Computed values

We ran DFT (r2SCAN) on RuCuAl2 (space group P4/mmm) and found that its mean Bader basin volume V_Bader of Ru is 24.4 Å3, its mean Bader basin volume V_Bader of Cu is 15.9 Å3 and its mean Bader basin volume V_Bader of Al is 5.9 Å3.

We ran r2SCAN+rVV10 on Cs2AgRuCl6 (space group P-3m1) and found that its ΔE_hull is 12 meV/atom, its cohesive energy per atom is 3.39 eV/atom and its mass per unit volume is 4.17 g/cm^3.

We ran r2SCAN+rVV10 on R-3m MoB2(10-14) on P63/mmc Be(0001) and found that its work of separation per unit area is 3.26 J/m2, its d_min (film–substrate) is 1.94 Å and its contact potential difference is -0.66 eV.

When ScNi4Ag (space group F-43m) is calculated with DFT (r2SCAN), the Sc atomic magnetic moment μ(Sc) is -0.09 μ_B and the Ni atomic magnetic moment μ(Ni) is 0.39 μ_B.

We ran DFT (r2SCAN) on SrMg2ZnIn (space group I4mm) and found that its strontium electric field gradient (V_zz) is 2.79 ×10²¹ V/m², its η of the EFG at Sr is 0.00, its Sr quadrupolar coupling constant C_Q (absolute value) is 20.6 MHz, its highest NQR transition frequency for Sr is 3.43 MHz, its magnesium electric field gradient (V_zz) is -0.38 ×10²¹ V/m² and its η of the EFG at Mg is 0.06.

When hexagonal Mg(10-11) deposited on monoclinic MgWO4(110) is calculated with r2SCAN+rVV10 with HSE06 band edges (remark: this method failed a lab check: a barrier's change between two metals on one substrate), the barrier height Φ_Bn is 0.29 eV and the barrier height Φ_Bp is 4.52 eV.

When CaPd4ZnSn2 (space group R-3m) is calculated with DFT (r2SCAN), the modulus of rigidity is 28.4 GPa, the Young's modulus is 75.7 GPa, the Poisson's ratio (μ) is 0.33, the mass per unit volume is 8.71 g/cm^3, the bulk modulus is 56.2 GPa and the elastic anisotropy (universal index) is 2.1.

When Ga3AlBP5 (space group R3m) is calculated with PET-MAD-S 1.6 (machine-learned potential), the cell volume per atom is 18.5 Å^3/atom.

When a K dopant on a Ba site in double perovskite Ba2MgWO6 (space group Fm-3m) is calculated with r2SCAN with HSE06 band edges (remark: further charges may be stable), the PL band width W(300 K) for electron capture by the 0 state is 0.66 eV.

We ran DFT (r2SCAN) on BaIr2GeP (space group I4mm) and found that its perceptual lightness L* is 74, its redness (a*) is -1, its yellowness (b*) is 13 and its C*_ab is 13.

We ran DFT (r2SCAN) on the Mössbauer signal from 99Ru nuclei in Mn2RuN (space group R3m) and found that its Ru Mössbauer shift δ (w.r.t. Ru metal) is -0.06 mm/s, its Ru Mössbauer quadrupole coupling constant e²qQ is 0.25 mm/s, its ruthenium electric field gradient (V_zz) is 3.20 ×10²¹ V/m² and its η of the EFG at Ru is 0.85.

When kagome-staircase Mn3V2O8 is calculated with r2SCAN+U, the elastic compliance S11 at 0 K is 8.07 1/TPa, the elastic compliance S22 at 0 K is 6.97 1/TPa, the elastic compliance S33 at 0 K is 7.93 1/TPa, the elastic compliance S12 at 0 K is -1.83 1/TPa, the elastic compliance S13 at 0 K is -2.62 1/TPa and the elastic compliance S23 at 0 K is -2.50 1/TPa.

When Bi3AsTe6 (space group R3m) is calculated with r2SCAN+rVV10, the mass per unit volume is 7.33 g/cm^3, the energy relative to competing phases is 23 meV/atom and the cohesive energy per atom is 2.75 eV/atom.

We ran DFT (r2SCAN) on the (114) face of ordered Hf0.5Ti1.5As (space group I4mm) and found that its surface formation energy is 1.89 J/m2.

When the (100) face of TlSe-type TlS (terminated by S over 2 Tl) is calculated with r2SCAN+rVV10, the surface formation energy is 0.35 J/m2.

When a Hf dopant on a Sc site (site 3 of 3) in ordered Sc0.5In0.5N (space group P1) (1 in 6) is calculated with SOGGA, the calculated largest energy gap near the Fermi level is 1.597 eV and the calculated E_LUMO − E_HOMO is 0.000 eV.

We ran optB88-vdW on Nb3MnFe2 (space group P4/mmm) and found that its spin polarisation near the Fermi level is 46.18 %.

We ran DFT (r2SCAN) on Sc5TiRh6 (space group Cmmm) and found that its hyperbolic bandwidth is 0.00 eV and its absorptive part ε_2 of the interband dielectric function averaged from 800 to 2500 nm is 34.

We ran r2SCAN+rVV10 on ordered Ga0.4Sc0.4Al0.2N (space group R3m) and found that its calculated VBM–CBM gap is 1.13 eV.

When SnO (space group P212121) is calculated with r2SCAN shifted to the HSE06 gap, the static index of refraction (electronic only) is 2.64, the clamped-ion dielectric permittivity ε(∞) is 6.97, the refractive index at 589 nm is 2.83, the long-wavelength birefringence is 0.399, the birefringence at a wavelength of 589 nm is 0.186 and the E_onset (direct absorption, α = 1/μm) is 1.60 eV. When SnO (P4/nmm) is measured, the refractive index is 2.78 (at 589 nm).

When positive charge carriers (holes) in Sr6CaSn(BO3)6 (space group R-3) is calculated with HSE06+SOC (remark: The holes are so heavy that they may hop rather than move in bands, which the calculation assumes), the absolute Seebeck coefficient S(T = 300 K) at doping level N = 1e+18 cm⁻³ is 782 μV K⁻¹, the absolute Seebeck coefficient S(T = 300 K) at doping level N = 1e+19 cm⁻³ is 583 μV K⁻¹, the absolute Seebeck coefficient S(T = 300 K) at doping level N = 1e+20 cm⁻³ is 385 μV K⁻¹ and the absolute Seebeck coefficient S(T = 300 K) at doping level N = 1e+21 cm⁻³ is 190 μV K⁻¹.

When Hf20Ag3BeSn12 (space group P-31m) is calculated with DFT (r2SCAN), the cell volume per atom is 20.7 Å^3/atom.

We ran DFT (r2SCAN) on CaCrRuP2 (space group I-4m2) and found that its Cr–P nearest-neighbor distance is 2.35 Å, its Ru–P nearest-neighbor distance is 2.35 Å and its Ca–P nearest-neighbor distance is 3.09 Å.

We ran DFT (r2SCAN) on BaNiP (space group Cmce) and found that its total solar absorptance of an opaque surface is 55 %, its luminous transmittance T_lum for a 10 nm thin film is 45 %, its hyperbolic bandwidth is 0.00 eV and its absorptive part ε_2 of the interband dielectric function averaged from 800 to 2500 nm is 23.

We ran DFT (r2SCAN) on MgZrRh (space group Pnma) and found that its product of resistivity and electron mean free path along the least favourable axis is 24.0 ×10⁻¹⁶ Ω m².

When ScZr2Al (space group P4/mmm) is calculated with DFT (r2SCAN), the product of resistivity and electron mean free path along the least favourable axis is 14.4 ×10⁻¹⁶ Ω m².

We ran DFT (r2SCAN) on La8CuSn2 (space group C2/m) and found that its absorption cross section per unit volume of a small sphere in water from 400 to 700 nm is 18 μm²/μm³ and its absorption cross section per unit volume of a small sphere in water from 700 to 1350 nm is 4.7 μm²/μm³.

We ran harmonic phonons in HSE06 (as a correction to r2SCAN's) on wurtz-stannite Li2CdGeS4 and found that its HSE06-calculated single-axis √⟨u²⟩ of Ge at T = 298 K is 0.0997 Å and its Ge phonon band center from HSE06 is 216 1/cm.

We ran DFT (PBEsol) on AgGaTe2 (space group I-42d) (+1.5% biaxial strain in the (110) plane) and found that its wavenumber of the lowest-lying optical phonon at the Brillouin zone centre (negative if imaginary) is 33.14 1/cm.

When InTi3N2 (space group P63/mmc) is calculated with DFT (r2SCAN), the C11 is 346 GPa, the C12 is 79.5 GPa, the C13 is 112 GPa, the C33 is 312 GPa and the C44 is 116 GPa.

When Sn2O3 (space group R-3) (-1.2% biaxial strain in the (0001) plane) is calculated with r2SCAN+rVV10, the wavenumber of the lowest-lying optical phonon at the Brillouin zone centre (negative if imaginary) is 118.2 1/cm.

We ran r2SCAN+rVV10 on o'-P2O5 (space group Pnma) and found that its calculated direct band gap is 6.19 eV.